DFT results

[PBEsol+DMFT] intermetallic Ni₇Hg in Fm-3m, cubic: Sommerfeld coefficient = 132.96 mJ/(mol K²)
[r2SCAN] TaPd4Cu5 in P-1: formation energy relative to the convex hull = 64 meV/atom, cohesion energy = 4.55 eV/atom, electronic DOS g(EF) = 0.41 per eV per atom, Sommerfeld parameter γ from the bare DOS at EF = 9.6 mJ/(mol K²), volumetric mass density = 11.36 g/cm³, ΔEf with SOC = -0.170 eV/atom
[r2SCAN] intermetallic LaTaRu₂ in P4/mmm, tetragonal: formation energy relative to the convex hull = 98 meV/atom, cohesion energy = 6.40 eV/atom, electronic DOS g(EF) = 0.77 per eV per atom, Sommerfeld parameter γ from the bare DOS at EF = 7.24 mJ/(mol K²), volumetric mass density = 11.59 g/cm³, ΔEf with SOC = -0.281 eV/atom
[r2SCAN] intermetallic W₃Mo in Cmmm, orthorhombic: formation energy relative to the convex hull = 5 meV/atom, cohesion energy = 7.38 eV/atom, electronic DOS g(EF) = 0.41 per eV per atom, Sommerfeld parameter γ from the bare DOS at EF = 3.84 mJ/(mol K²), volumetric mass density = 16.96 g/cm³, ΔEf with SOC = 0.006 eV/atom
[PBEsol+DMFT] tantalum niobium arsenide TaNbAs₂ in Pc, monoclinic (remark: doubtful: differences from other cells or methods may come from unequal k-meshes, smearings or other settings): Sommerfeld coefficient = 0.368 mJ/(mol K²)
[PET-OMAD-S (machine-learned potential)] lithium barium arsenide LiBaAs in P-6m2, hexagonal: absolute entropy at 298.15 K = 110.97 J/(mol K)
[PBEsol+DMFT] VTaSi₂SbP in P4mm, tetragonal: Sommerfeld coefficient = 6.006 mJ/(mol K²)
[r2SCAN] yttrium scandium molybdenum carbide YScMo₂C₃ in Cm, monoclinic: formation energy relative to the convex hull = 60 meV/atom, cohesion energy = 6.46 eV/atom, electronic DOS g(EF) = 0.32 per eV per atom, Sommerfeld parameter γ from the bare DOS at EF = 5.25 mJ/(mol K²), volumetric mass density = 6.12 g/cm³
[r²SCAN+rVV10] La₆P₂SBr₃ in C2/m, monoclinic: formation energy relative to the convex hull = 4 meV/atom, cohesion energy = 5.24 eV/atom, electronic DOS g(EF) = 0.47 per eV per atom, Sommerfeld parameter γ from the bare DOS at EF = 13.2 mJ/(mol K²), volumetric mass density = 5.77 g/cm³
[r2SCAN] strontium calcium tungsten nitride SrCa₂WN₄ in Pmn2₁, orthorhombic: vibrational entropy S_vib at T = 50 K = 16.0 J/(mol K), vibrational entropy S_vib at T = 100 K = 51.2 J/(mol K), vibrational entropy S_vib at T = 200 K = 120.0 J/(mol K), vibrational entropy S_vib at T = 298 K = 176.8 J/(mol K), vibrational entropy S_vib at T = 600 K = 296.8 J/(mol K), vibrational entropy S_vib at T = 1000 K = 393.6 J/(mol K)
[r2SCAN] intermetallic PdPtCuAg in R3m, rhombohedral: formation energy relative to the convex hull = 39 meV/atom, cohesion energy = 4.23 eV/atom, electronic DOS g(EF) = 0.42 per eV per atom, Sommerfeld parameter γ from the bare DOS at EF = 3.96 mJ/(mol K²), volumetric mass density = 13.3 g/cm³, ΔEf with SOC = -0.086 eV/atom
[r2SCAN] Ca2Ni3GaAs4 in P-4m2: formation energy relative to the convex hull = 112 meV/atom, cohesion energy = 3.88 eV/atom, electronic DOS g(EF) = 0.45 per eV per atom, Sommerfeld parameter γ from the bare DOS at EF = 10.6 mJ/(mol K²), volumetric mass density = 6.08 g/cm³